r²SCAN run on NbMoN2 in P-6m2, No. 187 finished: cell volume V (Z = 1) = 41.85 Å³
GGA-PBEsol run on ZrNb2Pt in Ama2, No. 40 finished: cell volume V = 282.9 Å³, number of formula units Z = 4, volume per atom = 17.68 Å³